First-principles data

rev-vdW-DF2 gives W2MoSe3STe2 (No. 1) (P1 order with 46% unlike pairs) a relative energy vs. the Cm ordering with 42% heteroatomic pairs of 4.302 meV per atom and a reciprocal of the direction-averaged inverse hole effective mass of 1.026 m0.